First-principles data

Within r²SCAN, Sb at infinite dilution in SrCo2Ge2 (I4/mmm) (remark: it replaces Ge) is found to have a solution enthalpy at the solid solubility limit of 0.97 eV and a solute-induced volume change of 9.6 Å³ per solute atom.
A dilute Mg solute in BaNi2Si (Pmmn) was studied in r²SCAN (remark: it replaces Si), where its solution enthalpy at the solid solubility limit equals 1.01 eV and its solute-induced volume change equals 9.3 Å³ per solute atom.
Within r²SCAN, Cu at infinite dilution in C40 niobium digermanide (remark: it replaces Ge) is found to have a solution enthalpy at the solid solubility limit of 0.54 eV and a solute-induced volume change of -1.7 Å³ per solute atom.
A dilute Te solute in Sc2Co21B6 (Fm-3m) was studied in r²SCAN (remark: it replaces Sc), where its solution enthalpy at the solid solubility limit equals 1.61 eV and its solute-induced volume change equals -0.4 Å³ per solute atom.